Simulation summary

At the PET-OMat-S (machine-learned potential) level, CdAl4P4Se (R3m) shows a formation energy of -0.6 eV atom⁻¹. At the r²SCAN shifted to the HSE06 gap level, EuZnAsH (P3m1) shows a RI at 589 nm (polarization ⊥ c) of 3.90 and a n (E ∥ c, λ = 589 nm) of 3.70. According to r²SCAN, La$_{3}$Rh intermetallic (Cmcm, no. 63) has a formation energy of -0.4 eV atom⁻¹. According to r²SCAN, Ni6CuZn5 (Immm) has an average QTAIM atomic volume of Ni of 11.8 Å3, an average QTAIM atomic volume of Cu of 11.2 Å3 and an average QTAIM atomic volume of Zn of 11.0 Å3. At the r²SCAN level, the actinium iridium oxide Ac$_{2}$IrO$_{6}$ (P2$_{1}$/c, no. 14) shows an electron DOS effective mass of 3.0 m_0, an effective conduction band density of states (300 K) of 1.3e+20 cm^-3, a separation between the lowest conduction band and the next one of the same spin of 0.10 eV, a hole effective mass of 7.9 m_0, a density of states effective mass of holes of 12 m_0 and an effective density of states for holes at T = 300 K of 1e+21 cm^-3. At the r²SCAN level, NbNiPd intermetallic (Cmcm, no. 63) shows a mean interband ε″ (800–2500 nm) of 38. According to HSE06 with spin–orbit coupling, hole-type charge carriers in 2H-SiC (P6$_{3}$mc, no. 186) has a 900 K Seebeck coefficient when doped to 1e+18 carriers per cubic centimeter of 727 μV K⁻¹, a 900 K Seebeck coefficient when doped to 1e+19 carriers per cubic centimeter of 529 μV K⁻¹, a 900 K Seebeck coefficient when doped to 1e+20 carriers per cubic centimeter of 332 μV K⁻¹ and a 900 K Seebeck coefficient when doped to 1e+21 carriers per cubic centimeter of 153 μV K⁻¹. At the r²SCAN level, a (01$\bar{1}$2) slab of Rb$_{5}$InPb$_{8}$ intermetallic (R$\bar{3}$m, no. 166) (Rb (out of RbPb) termination above Pb (out of RbPb) and Rb) shows an outward relaxation of surface Rb atoms relative to the slab center of -0.26 Å. According to r²SCAN, Nb$_{4}$Mo$_{3}$Re intermetallic (Pmmm, no. 47) has a CIELAB lightness L* of 78, an a* coordinate in CIELAB color space of 2, a CIELAB b* of -1 and a C* (CIELAB color) of 2. At the r²SCAN+rVV10 level, HgTeI (C2/m) (remark: without LO-TO splitting) shows a top zone-centre optical mode of 170 cm-1. At the DD-RSH-CAM level, substitutional Cr on the Si site in BaSiF$_{6}$ (R$\bar{3}$m, no. 166) shows a (+2/+1) charge transition level above the VBM of 1.19 eV, a (+2/+1) charge transition level below the CBM of 13.27 eV, a (+1/0) charge transition level above the VBM of 2.00 eV, a (+1/0) charge transition level below the CBM of 12.46 eV, a (0/-1) charge transition level above the VBM of 5.29 eV and a (0/-1) charge transition level below the CBM of 9.17 eV. According to r²SCAN with HSE06 band edges, a Mg vacancy in Li$_{4}$Ca$_{2}$MgSi$_{2}$N$_{6}$ (C2/m, no. 12) (in the growth that favours it most) has a charge-state +1 formation energy (E$_{F}$ at the VB maximum) of 4.94 eV, a charge-state -1 formation energy (E$_{F}$ at the VB maximum) of 5.04 eV and a charge-state -2 formation energy (E$_{F}$ at the VB maximum) of 6.61 eV. At the r²SCAN level, the magnesium rhodium phosphide Mg$_{4}$Rh$_{7}$P$_{6}$ (Im$\bar{3}$m, no. 229) shows an electron-phonon coupling strength of 0.36, a proportion of the total e-ph coupling strength λ carried by the three lowest-lying branches of 8 %, a superconducting T$_{c}$ of 0.17 K, a superconducting Tc from anisotropic theory of 0.17 K, a McMillan T$_{c}$ of 0.20 K and an Allen–Dynes T$_{c}$ of 0.20 K. At the r²SCAN level, K$_{2}$MgMo$_{2}$O$_{8}$·2H$_{2}$O (P$\bar{1}$, no. 2) shows an avg. on-site spring constant k of K of 44 N/m, an avg. on-site spring constant k of Mg of 147 N/m, an avg. on-site spring constant k of Mo of 994 N/m, an avg. on-site spring constant k of O of 317 N/m and an avg. on-site spring constant k of H of 256 N/m. According to r²SCAN with HSE06 band edges, crystalline Ta3W on amorphous HfSiO4 with 2 O/nm² between them (remark: a learned potential made the glass; doubtful) has a Φ$_{Bp}$ of 4.461 eV. At the PET-OMat-S (machine-learned potential) level, CdHgZn$_{2}$S$_{3}$Se (Cm, no. 8) shows a formation energy of -0.6 eV atom⁻¹. At the r²SCAN+rVV10 level, amorphous In51Sn29Zn12Ge8 oxide (remark: a learned potential made the glass) shows a harmonic lattice specific heat C$_{V}$ at 100 K of 0.170 J/g·K, a harmonic lattice specific heat C$_{V}$ at 150 K of 0.247 J/g·K, a harmonic lattice specific heat C$_{V}$ at 200 K of 0.307 J/g·K, a harmonic lattice specific heat C$_{V}$ at 250 K of 0.351 J/g·K, a harmonic lattice specific heat C$_{V}$ at 300 K of 0.383 J/g·K and a harmonic lattice specific heat C$_{V}$ at 400 K of 0.423 J/g·K. At the r²SCAN level, RuRh$_{7}$ intermetallic (Fm$\bar{3}$m, no. 225) shows a bulk elastic modulus of 290 GPa. At the r²SCAN level, NiTi2S4 (C2/m) shows a C$_{44}$ of 74.8 GPa, a C$_{55}$ of 64.7 GPa, a C$_{66}$ of 40.4 GPa, a C$_{15}$ of -0.9 GPa, a C$_{25}$ of 9.5 GPa and a C$_{35}$ of 0.9 GPa. According to r²SCAN, orthorhombic perovskite CaTiO$_{3}$ (remark: no self-trapped carrier was found) has a self-trapping energy of the electron polaron of 0.00 eV. According to r²SCAN, SrAgSn intermetallic (Imm2, no. 44) has an EFG V$_{zz}$ (Ag) of 17.5 ×10²¹ V/m², an electric field gradient asymmetry η at the silver nucleus of 0.07, an EFG V$_{zz}$ (Sn) of 17.4 ×10²¹ V/m² and an electric field gradient asymmetry η at the tin nucleus of 0.00. According to r²SCAN, the (001) surface of scheelite-type ScVO4 (I41/a) (ending in 2 O over ScV) has a calculated surface bandgap E$_{g}$ of 2.77 eV. According to SCAN+rVV10, TiRhAs (F-43m) has a formation energy of -1.1 eV atom⁻¹. According to r²SCAN, LaAl$_{3}$ intermetallic (Cmcm, no. 63) has a first-neighbor distance r(Al–Al) of 2.52 Å and a La–Al nearest-neighbor distance of 3.33 Å. At the r²SCAN level, rhombohedral Sb (R-3m) (-3% biaxial strain in the (10-10) plane) shows a lowest optical-branch frequency at the BZ center (negative for an imaginary mode) of 79.75 cm-1. At the r²SCAN with spin–orbit coupling level, the lithium molybdenum sulfide LiMoS$_{2}$ (P$\bar{1}$, no. 2) (remark: The undoped crystal's own electrons and holes change the coefficient by 10 μV/K or more up to 10¹⁹ per cm³ at 900 K, and the second set's often at heavier doping and lower temperature too. Those values hang on the gap, and on giving electrons and holes the same relaxation time. r2SCAN usually makes a gap too narrow. HSE06 gives these bands a gap of 1.59 eV) shows an intrinsic Seebeck coefficient along the direction of highest electrical conductivity at 600 K of -549 μV K⁻¹, an intrinsic Seebeck coefficient along the direction of highest electrical conductivity at 900 K of -260 μV K⁻¹, an intrinsic thermopower along the second most conductive direction at 600 K of -601 μV K⁻¹, an intrinsic thermopower along the second most conductive direction at 900 K of -398 μV K⁻¹, an undoped Seebeck coefficient along the third-best conducting direction at 600 K of -445 μV K⁻¹ and an undoped Seebeck coefficient along the third-best conducting direction at 900 K of -298 μV K⁻¹. At the r²SCAN with spin–orbit coupling level, BiCuOTe (P4/nmm, no. 129) (remark: The undoped crystal's own electrons and holes change the coefficient by 10 μV/K or more up to 10²⁰ per cm³ at 300 K, up to 10²⁰ at 600 K and up to 10²¹ at 900 K, and the second set's often at heavier doping and lower temperature too. Those values, of which some even have their sign reversed, hang on the overlap, and on giving electrons and holes the same relaxation time. r2SCAN can close a real gap. HSE06 gives these bands a gap of 0.20 eV) shows a Seebeck coefficient S$_{a}$ of the undoped material at 300 K of 23 μV K⁻¹, a Seebeck coefficient S$_{a}$ of the undoped material at 600 K of 9 μV K⁻¹, a thermopower S (undoped, c direction, 300 K) of -45 μV K⁻¹, a thermopower S (undoped, c direction, 600 K) of -95 μV K⁻¹ and a thermopower S (undoped, c direction, 900 K) of -114 μV K⁻¹. According to r²SCAN+rVV10, CdSnAsP (Cc) (at 300 K) has a phononic part of the thermal conductivity of 10 W/m-K, an isotopically pure lattice thermal conductivity of 11 W/m-K, a κ$_{ph}$ with boundary scattering for 100 nm grains of 3.6 W/m-K, a phonon thermal diffusivity D$_{ph}$ of 7.1 mm²/s, a constant-volume volumetric heat capacity ρc_v of 1.45 MJ/(m³ K) and a specific-heat-weighted anharmonic phonon linewidth in percent of frequency of 1.1. According to r²SCAN, Sr2NF (Fd-3m) has a C$_{11}$ of 110 GPa, a C$_{12}$ of 38.0 GPa and a C$_{44}$ of 41.3 GPa. According to r²SCAN, the calcium gallium nitride Ca$_{3}$Ga$_{2}$N$_{4}$ (C2/c, no. 15) has an average QTAIM atomic volume of Ca of 12.1 Å3, an average QTAIM atomic volume of Ga of 9.9 Å3 and an average QTAIM atomic volume of N of 16.6 Å3. According to r²SCAN, Ca$_{3}$Cu$_{9}$Al$_{2}$ intermetallic (Immm, no. 71) has a ρλ along the worst axis of 33.1 ×10⁻¹⁶ Ω m². At the GW (G0W0@r²SCAN) level, kesterite Ag$_{2}$ZnSnTe$_{4}$ shows a QP renormalization factor Z$_{VBM}$ of 0.73 and a quasiparticle renormalization factor Z at the CBM of 0.75.